Computed values

formula	symmetry	system	method	remark	ΔE_f [eV atom⁻¹]	experiment
r-TiAl2	-	-	PBE	-	-0.43	-
cubic NiOs3Al4	Im-3m	-	PBEsol	-	-0.46	-
NaRhTe2	R-3m	-	r2SCAN	-	-0.67	-
monoclinic NiCrO(PO4)	C2/c	-	r2SCAN	-	-2.15	-
tetragonal Ba2SrO3	I4/mmm	-	r²SCAN+rVV10	-	-2.87	-
orthorhombic ZrVB4	Cmmm	without spin polarization	r2SCAN	-	-0.83	-
MgCN2	P42/mmc	-	PBE	-	-0.52	MgCN2 (R-3m): formation enthalpy -252.3 kJ/mol
tetragonal Na4FeBi4As	I4/mmm	-	PBE	-	-0.27	-
rhombohedral Sr2PtGa	R3m	-	r2SCAN	-	-0.74	-
trigonal BaCdHf2Se6	P-31m	-	r²SCAN+rVV10	-	-1.51	-
orthorhombic ZrBi	Cmcm	-	r²SCAN+rVV10	-	-0.51	-
monoclinic LiGaGe2N4	P2_1	-	r2SCAN	-	-0.50	-
tetragonal TaSiC2	P-4m2	-	optB88-vdW	doubtful: it includes the strain energy of another functional's geometry	-0.08	-
rock-salt lutetium monoselenide	-	-	r2SCAN	-	-1.76	-
tetragonal KBiTi2O6	P4mm	-	PBEsol	-	-2.51	-
tetragonal K3Mn2P2F	I4/mmm	-	r2SCAN	-	-1.22	-
trigonal ZrTa2C3	P-3m1	-	PBE	doubtful: it includes the strain energy of another functional's geometry	-0.79	-
monoclinic Mn2WF7	C2	-	r²SCAN+U	-	-2.69	-
tetragonal AgFe2GaTe4	I-42m	-	r²SCAN+rVV10	-	-0.12	-
BaPd8P	Fm-3m	-	PBEsol	-	-0.24	-
trigonal BaTa2O6 (barium metatantalate)	P-31m	-	r2SCAN	-	-3.27	-
hexagonal CsPtSb	P6_3/mmc	-	PBE	-	-0.37	-
orthorhombic MgNb2B4	Immm	-	r2SCAN	-	-0.49	-
monoclinic TiO(SeO4)	C2/c	-	r²SCAN+rVV10	-	-1.79	-